DFT results

NiPd2F6 (Pnnm) | r2SCAN+U | net magnetic moment 0.00 μB per formula unit
FeTe (Cmcm) | GGA-PBE | total magnetic moment 0.00 μB per formula unit
MgNiSb (Pnma) | GGA-PBE | magnetic moment 0.00 μB/formula unit
PbPtO2 (Imma) | r²SCAN | magnetic moment per formula unit 0.00 μB
CaMnBi2 (P4/nmm) | r²SCAN (remark: not the ground state) | magnetic moment 4.14 μB per formula unit
EuMgPBr (P63mc) | r2SCAN+rVV10 (remark: the magnetic order is undecided) | net moment 7.0 μB/formula unit
Cu2Mg2O3 (Pm) | r²SCAN | net magnetic moment 0.1 μB per formula unit
Ca16SnGe15N32 (I-4) | r2SCANh | M_tot per f.u. 0.00 Bohr magnetons
Mg3Zn3N4 (Pa-3) | HSE06 | magnetic moment per formula unit 0.00 μB
ScZrP (Pnma) | GGA-PBEsol | magnetic moment 0.00 μB/formula unit
Ni5Hg (Cmmm) | r²SCAN (remark: doubtful; another spin order may be lower) | total spin moment 2.92 μB/formula unit
MgCoO2 (Pmmm) | HLE16 | total spin moment 0.00 μB per formula unit
SbBr4Cl5 (P-1) | optB86b-vdW | total spin moment per formula unit 0.00 μB
Bi2ZrB2O8 (R-3m) | r2SCAN+rVV10 | magnetic moment per formula unit 0.00 μB
monoclinic FeNbO4 (P2/c) | LDA+U (remark: other calculations of this phase find no net moment) | net moment per formula unit 5.00 μB
Ba5Sb2O2 (Pnma) | HSE06 | magnetic moment per formula unit 0.00 μB
orthorhombic Ruddlesden–Popper La4Ni3O10 (Cmce) | r²SCAN | net magnetic moment 4.00 μB/formula unit
Co2TiSi (Fm-3m) | r²SCAN | magnetic moment 2.0 μB/formula unit
Ni2In-type MnCoSi (P63/mmc) | r²SCAN | magnetic moment 0.00 μB/formula unit
VMnRu2 (P4/mmm) | r²SCAN (remark: other calculations of this phase find no net moment) | magnetic moment 3.88 μB per formula unit
Ag3F4 (I-42d) | r²SCAN | total magnetic moment 1.00 μB/formula unit
Na6MnCl8 (Fm-3m) | RPBE (remark: other calculations of this phase find no net moment) | total spin moment per formula unit 5.00 μB
Sb2CrS6 (C2/m) | LDA (remark: other calculations of this phase find no net moment) | magnetic moment per formula unit 2.22 μB
Cu2HgSnSe2S2 (C2) | HSE06 | total magnetic moment 0.00 μB per formula unit
Li2Y3CuGe3 (P-6m2) | r²SCAN | net moment per formula unit 0.00 μB
FePb2Sb (P21/m) | r2SCAN+rVV10 | magnetic moment 0.00 μB/formula unit
Fe2VS4 (C2) | r2SCAN+rVV10 | net magnetic moment 0.00 μB/formula unit
6H-BaRuO3 | r²SCAN | total spin moment per formula unit 2.0 μB
V2MnFe (Fm-3m) | r²SCAN | magnetic moment 1.0 μB per formula unit
Heusler Rh2MnSn (Fm-3m) | GGA-PBE | net magnetic moment 4.78 μB per formula unit
Tm2Pd2Pb (P4/mbm) | GGA-PBE (remark: 4f moments left out) | M_tot per f.u. 0.00 Bohr magnetons
LaY2Al9 (R-3m) | r²SCAN | total spin moment 0.00 μB per formula unit